Computed values

| Compound | Symmetry | Functional | Result |
|---|---|---|---|
| Co₃Mg₂P | R3̄m | DFT-r2SCAN | (ρλ)_max (worst transport axis) 33.9 ×10⁻¹⁶ Ω m²; spin polarization of the current 67 % |
| Ba₂TeSe | Pmmn | r²SCAN+rVV10 shifted to the HSE06 gap | refractive index extrapolated to infinite wavelength 2.27; high-frequency dielectric constant ε_∞ 5.16; optical constant n at 589 nm 2.45; Δn (long-wavelength limit) 0.002; birefringence Δn at 589 nm 0.006; absorption threshold for vertical transitions at α = 1 μm⁻¹ 2.70 eV |